Q: What does DFT (r2SCAN) give for Mg2Zr2Pt3 in R3m?
A: The real permittivity ε′ at 633 nm is -1.2 and the imaginary part of the dielectric constant at a wavelength of 633 nm is 16.

Task: estimate the DFT (r2SCAN) result for Ga8Ge in Fmmm, orthorhombic.
Answer: unscreened Drude plasma energy 9.53 eV, lowest bare plasma energy over all polarisations 9.03 eV, lowest-energy plasmon 14.56 eV, plasmonic quality factor −ε1/ε2 at 633 nm 1.8, absorptance averaged over the solar spectrum in the opaque limit 11 % and visible light transmittance of a 10 nm film 9 %

Task: estimate the DFT (r2SCAN) result for marcasite FeTe2.
Answer: E_above_hull 25 meV atom⁻¹, cohesion energy 3.13 eV atom⁻¹, density 8.13 g/cm³ and heat of formation with spin-orbit effects included -0.056 eV atom⁻¹
Experimentally, it has a cohesive energy of 3.02 eV per atom (atomization enthalpy at 298 K, from formation enthalpy), a density of 8.094 g/cm³ (frohbergite, X-ray) and a formation enthalpy of -17.2 kcal/mol (298 K).

Task: estimate the r2SCAN+rVV10 result for LiAgSnCl4 in Imma, orthorhombic.
Answer: m*h,∥c 1.4 m0, hole effective mass along the a axis 3.6 m0 and b-axis hole effective mass 4.0 m0

Q: What does DFT (r2SCAN) give for Fe50Sn50 glass (remark: a learned potential made the glass; the alloy has partly unmixed; this method failed its lab check)?
A: The κ_lat at T = 300 K is 0.35 W/m-K.

Task: estimate the BLYP+SOC result for CoRu2Cu in P4/mmm, tetragonal (remark: doubtful).
Answer: total magnetic moment per atom 0.16 Bohr magnetons per atom

Task: estimate the DFT (r2SCAN) result for Ba2Cu2TeSF2 in P4mm, tetragonal (remark: has imaginary modes; without LO-TO splitting).
Answer: maximum zone-center phonon frequency (no LO-TO splitting) 278 cm-1

Task: estimate the r2SCAN+U result for Ba3Co3(TeO6)(PO4)2 in P321, trigonal.
Answer: E_above_hull 1 meV atom⁻¹, density 5.00 g/cm³ and heat of formation with spin-orbit effects included -2.394 eV atom⁻¹

Task: estimate the r2SCAN with HSE06 band edges result for Te on Ca's site in Ca3TeO6 in P21/c (site 2a at 0 0 0, in the growth that favours it most) (remark: further charges may be stable).
Answer: charge-state +4 formation energy (EF at the VB maximum) -6.71 eV, charge-state +3 formation energy (EF at the VB maximum) -4.67 eV, charge-state +2 formation energy (EF at the VB maximum) -3.24 eV, charge-state +1 formation energy (EF at the VB maximum) 0.46 eV, charge-state 0 formation energy (EF at the VB maximum) 3.99 eV and charge-state -1 formation energy (EF at the VB maximum) 7.99 eV

Q: What does DFT (r2SCAN) give for Sr2In7Sn in P-4m2, tetragonal?
A: The average QTAIM atomic volume of Sr is 23.4 Å³, the average QTAIM atomic volume of In is 31.0 Å³ and the average QTAIM atomic volume of Sn is 33.5 Å³.

Q: What does r2SCAN+rVV10 give for the neutral point defect V_{Cs} in CsSn2Cl5 in I4/mcm, tetragonal (Cs-rich)?
A: The formation energy of the unrelaxed defect is 5.67 eV.

Task: estimate the DFT (r2SCAN) result for Sc2AuTl in P4/mmm, tetragonal.
Answer: c13 76.10 GPa, c33 108.7 GPa, c44 45.15 GPa, Poisson's ratio (Voigt–Reuss–Hill average) 0.331, longitudinal wave speed cL in a polycrystal 3.725 km/s and shear sound speed (polycrystalline) 1.872 km/s